Calculated properties

Compound  Symmetry  Functional  Unit cell volume [Å³]  Number of atoms in the cell  Volume per atom [Å³]
TiAl₂Li₆O₈  P1̄, No. 2  r2SCAN  347.1  34  10.21